Calculated properties

Crystal, Symmetry, Theory, Result
K2CoF6, Fm-3m, r2SCAN+U, ΔE_f -2.50 eV per atom
BaAgSbSe3, P21/m, PBEsol, bulk elastic modulus 40 GPa